First-principles data

1. CsCl-type SiRu: GGA-PBEsol N(E) within ~0.2 eV of E_F 0.131 states/eV per atom, direction-averaged ω_p 5.748 eV, (ρλ)_avg over directions 17.09 10⁻¹⁶ Ω m²
2. Al2Ac2I (space group R-3m): r2SCAN+rVV10 magnetization M 0.00 μB per atom